Computed values

Ni5RhPt4 (P4/mmm)
functional: r²SCAN
DOS(EF): 0.96 per eV per atom

WB4 (P63/mmc)
functional: r²SCAN
DOS(EF): 0.089 per eV per atom

Pu4Sb2AsN2 (C2/m)
functional: r²SCAN
DOS(EF): 0.63 per eV per atom

Ac2AgO4 (I4/mmm)
functional: r²SCAN
DOS(EF): 0.083 per eV per atom

Zr2Pt9Ag (P4/mmm)
functional: r²SCAN
DOS(EF): 0.70 per eV per atom

ZrMoZn (R-3m)
functional: r²SCAN
DOS(EF): 0.68 per eV per atom

Y2Ru3Al (P63/mmc)
functional: r²SCAN
DOS(EF): 0.61 per eV per atom

Ba2Pt2Au (Immm)
functional: r²SCAN
DOS(EF): 0.33 per eV per atom

Zr4AlN2 (Cmcm)
functional: r²SCAN
DOS(EF): 0.37 per eV per atom

BaHfSe3 (C2221)
functional: r2SCAN+rVV10
DOS(EF): 0.015 per eV per atom

Nb2V3Mn (P63/mmc)
functional: r²SCAN
DOS(EF): 0.51 per eV per atom

LaPd2Au10 (Fmmm)
functional: r²SCAN
DOS(EF): 0.33 per eV per atom

Th3PaSe4 (I4/mmm)
functional: r2SCAN+rVV10
DOS(EF): 0.86 per eV per atom

Ba2Pd4GaSn (P-3m1)
functional: r²SCAN
DOS(EF): 0.52 per eV per atom

TiPt2Au (Pmmn)
functional: r²SCAN
DOS(EF): 0.39 per eV per atom

Ti2MoCu (P4/mmm)
functional: r²SCAN
DOS(EF): 0.91 per eV per atom

TiMoZn6 (P4/mmm)
functional: r²SCAN
DOS(EF): 0.36 per eV per atom

Co4Ni3 (P63/m)
functional: r²SCAN
DOS(EF): 0.73 per eV per atom

Ti2TlC (P63/mmc)
functional: r²SCAN
DOS(EF): 0.28 per eV per atom

Mg7Rh (R-3m)
functional: r²SCAN
DOS(EF): 0.37 per eV per atom

HfNbRu2 (Pmma)
functional: r²SCAN
DOS(EF): 0.71 per eV per atom

TaNi2Sb2 (Pnma)
functional: r2SCAN+rVV10
DOS(EF): 0.50 per eV per atom

Pd3AuAl2 (P21/m)
functional: r²SCAN
DOS(EF): 0.22 per eV per atom

Ca2Pt4InAl3 (P-4m2)
functional: r²SCAN
DOS(EF): 0.42 per eV per atom